| Crystal | Functional | Remark | Hole barrier [eV] |
|---|---|---|---|
| monolayer bismuth selenide contacted by hafnium(10-10) | r²SCAN+rVV10 with HSE06 band edges | the sheet didn't stay whole; this method failed a lab check: a barrier's change between two contacts, against spectra | 1.342 |
| a-Ta0.7Pr0.3O2.2/gallium nitride gate stack | r²SCAN with hybrid band edges | a learned potential made the glass; 4f levels left out | 1.085 |
| Hf3Y gate on a-ZrO2 | r²SCAN with HSE06 band edges | a learned potential made the glass; doubtful | 4.30 |
| HfPd gate on a-SiO2 | r²SCAN with HSE06 band edges | a learned potential made the glass; doubtful | 5.24 |
| a-Y0.7Zr0.3O1.65/4H-SiC gate stack | r²SCAN with hybrid band edges | a learned potential made the glass | 2.517 |
| Mo3Cd gate on a-HfO2 | r²SCAN with HSE06 band edges | a learned potential made the glass; doubtful | 4.042 |
| amorphous Si0.7Al0.3O1.35N0.34 on GaN | r²SCAN with hybrid band edges | a learned potential made the glass | 0.472 |
| monolayer bismuth oxybromide contacted by gallium(010) | r²SCAN+rVV10 with HSE06 band edges | this method failed a lab check: a barrier's change between two contacts, against spectra | 3.34 |
| Ru3Ga gate on a-HfO2 | r²SCAN with HSE06 band edges | a learned potential made the glass; doubtful | 3.548 |
| crystalline IrNi gate on a-HfO2, interfacial oxygen 2 nm⁻² | r²SCAN with HSE06 band edges | a learned potential made the glass; doubtful | 2.84 |
| a-Ba0.7Al0.3O1.15/4H-SiC gate stack | r²SCAN with hybrid band edges | a learned potential made the glass | 1.42 |
| a-GaTaO4/gallium nitride gate stack | r²SCAN with hybrid band edges | a learned potential made the glass | 1.23 |
| a-Ga0.9Si0.1O1.13N0.28/gallium nitride gate stack | r²SCAN with hybrid band edges | a learned potential made the glass | 0.393 |
| crystalline Hf3TiC4 on amorphous ZrO2 | r²SCAN with HSE06 band edges | a learned potential made the glass; doubtful | 3.299 |
| AlNi on amorphous HfO2 | r²SCAN with HSE06 band edges | a learned potential made the glass; doubtful | 4.072 |
| P63/mmc NiAs(10-10) on Fm-3m PbS(110) | r²SCAN+rVV10 with HSE06 band edges | this method failed a lab check: a barrier's change between two metals on one substrate | 0.39 |